Simulation summary

Compound  Symmetry  Method  Result
hexagonal Y₂O₂S  P3̄m1, no. 164  AM05  volume of the unit cell 80.50 Å³; number of formula units Z 1
tetragonal HfTiSi  P4/nmm, no. 129  N12  volume of the unit cell 99.80 Å³; number of atoms in the cell 6
Ni3Fe3Sn2  P-6m2  vdW-DF-C09  volume of the unit cell (Z = 1) 103.7 Å³
monoclinic Hf₂Sn₂S₅Se₃  Pm, no. 6  rev-vdW-DF2  volume of the unit cell (12 atoms) 288.1 Å³
SrZn5  P6/mmm  PET-OMat-S (machine-learned potential)  volume of the unit cell 114.6 Å³; number of formula units Z 1
rhombohedral In₄Al₃As₂P₅  R3m, no. 160  PBEsol  volume of the unit cell (hexagonal axes, Z = 3) 1005 Å³; volume per atom 23.92 Å³
rhombohedral K₃B₆O₁₀Br  R3m, no. 160  PBEsol  volume of the unit cell (hexagonal axes) 786.6 Å³; number of atoms in the cell 60
Ca2BiSb2  Immm  MACE-MPA-0 (machine-learned potential)  volume of the unit cell 311.4 Å³; number of formula units Z 2
PbCdSn2Te4  Imma  PBEsol  volume of the unit cell 973.7 Å³; number of formula units Z 4
GaAlS3  P31c  r2SCAN  volume of the unit cell 1463 Å³; number of atoms in the cell 70; volume per atom 20.90 Å³
trigonal CrSi₄NbN₆  P3̄m1, no. 164  PET-OMat-S (machine-learned potential)  volume of the unit cell (Z = 1) 110.2 Å³; volume per atom 9.182 Å³
rhombohedral Cs₃Cu₃As₂  R3̄m, no. 166  r2SCAN  volume of the unit cell (hexagonal axes, 24 atoms) 731.7 Å³; volume per atom 30.49 Å³
4H-CdBr₂  -  r2SCAN+rVV10  volume of the unit cell (Z = 2) 172.4 Å³; volume per atom 28.73 Å³
tetragonal Ni₆InBi  P4/mmm, no. 123  r2SCAN  volume of the unit cell (8 atoms) 104.4 Å³
wurtzite InAs  P63mc  GFN1-xTB (tight binding)  volume of the unit cell 112.5 Å³; number of formula units Z 2
rutile GeO2  P42/mnm  PBE  volume of the unit cell 58.62 Å³; number of formula units Z 2
rhombohedral Hf₂B  R3m, no. 160  HISS  volume of the unit cell (hexagonal axes) 294.2 Å³; number of formula units Z 6
trigonal GaAl₃N₂P₂  P3m1, no. 156  r2SCAN  volume of the unit cell 122.4 Å³; number of atoms in the cell 8; volume per atom 15.30 Å³
NiCrSe2  R3m  r2SCAN  volume of the unit cell (hexagonal axes, 12 atoms) 219.8 Å³
tetragonal KLaNb₂O₆  P4/mmm, no. 123  PBE  volume of the unit cell (10 atoms) 133.2 Å³; volume per atom 13.32 Å³
C18H10Cl2Bi2  P21/c  HSE06+D3  volume of the unit cell (Z = 2) 898.0 Å³
trigonal Tl₂SnF₆  P3̄m1, no. 164  r2SCAN+rVV10  volume of the unit cell (Z = 1) 146.4 Å³
rhombohedral CoIr₃Sb₄Se₄  R3, no. 146  r2SCAN+rVV10  volume of the unit cell (hexagonal axes) 699.9 Å³; number of formula units Z 3
cubic Fe₂CuSi  F4̄3m, no. 216  r2SCAN  volume of the unit cell 184.3 Å³; number of atoms in the cell 16